Simulation summary

Calculations on NbVGaC (space group #164) with r2SCAN meta-GGA yield a net spin moment of 0.00 μB per atom.
With r2SCAN meta-GGA, we obtain for LaCoSn3 (space group #65) a net spin moment of 0.18 μB per atom.